DFT results

HSE06 predicts that Cs2Cu3AcF12 (space group R-3m) has a calculated spin-resolved band gap (one channel) of 7.49 eV.
HSE06 predicts that Ag6PtF12 (space group R-3) has a calculated spin-resolved band gap (one channel) of 3.56 eV.
HSE06 predicts that Na2Mn2VSe6 (space group C2/m) has a calculated spin-resolved band gap (one channel) of 2.28 eV.
HSE06 predicts that Fr2BaZn3F12 (space group R-3m) has a calculated spin-resolved band gap (one channel) of 7.86 eV.
HSE06 predicts that K2AgMnCl6 (space group C2/m) has a calculated spin-resolved band gap (one channel) of 4.94 eV.
HSE06 gives Rb2BaCr3F12 (space group R-3m) a calculated spin-resolved band gap (one channel) of 9.10 eV.
HSE06 predicts that Cs2BaZn3F12 (space group R-3m) has a calculated spin-resolved band gap (one channel) of 8.19 eV.
HSE06 gives Rb2CdZn3F12 (space group R-3m) a calculated spin-resolved band gap (one channel) of 7.10 eV.
HSE06 predicts that La15Ni8O32 (space group Cm) has a calculated spin-resolved band gap (one channel) of 3.97 eV.
HSE06 gives Mn3TeS8 (space group R-3m) a calculated spin-resolved band gap (one channel) of 1.57 eV.
HSE06 predicts that K3Be2F8 (space group R-3m) has a calculated spin-resolved band gap (one channel) of 10.16 eV.
HSE06 gives Mn2Sn(PO4)3 (space group R-3c) a calculated spin-resolved band gap (one channel) of 4.46 eV.
HSE06 gives Ag2MnAlTe4 (space group I-4) a calculated spin-resolved band gap (one channel) of 2.59 eV.
HSE06 gives Rb3Cu2InF9 (space group C2/m) a calculated spin-resolved band gap (one channel) of 3.75 eV.
HSE06 gives Rb2Ga(IO3)6 (space group R-3) a calculated spin-resolved band gap (one channel) of 4.76 eV.
HSE06 gives Cu6RhF12 (space group R-3) a calculated spin-resolved band gap (one channel) of 4.16 eV.
HSE06 gives LaCr3Ti4O12 (space group Im-3) a calculated spin-resolved band gap (one channel) of 4.47 eV.
HSE06 predicts that K3Cu2PuCl9 (space group C2/m) has a calculated spin-resolved band gap (one channel) of 4.90 eV.
HSE06 gives Rb4PaNp3S8 (space group R-3m) a calculated spin-resolved band gap (one channel) of 3.78 eV.
HSE06 gives Ba2CuAuO4 (space group P4/mmm) a calculated spin-resolved band gap (one channel) of 1.08 eV.
HSE06 predicts that orthorhombic perovskite calcium ruthenium trioxide has a calculated spin-resolved band gap (one channel) of 2.80 eV.
HSE06 predicts that FrCuCmS3 (space group Cmcm) has a calculated spin-resolved band gap (one channel) of 3.97 eV.
HSE06 predicts that Mg3VH7 (space group P63/mmc) has a calculated spin-resolved band gap (one channel) of 3.52 eV.
HSE06 gives Rb5F6 (space group C2/m) a calculated spin-resolved band gap (one channel) of 8.19 eV.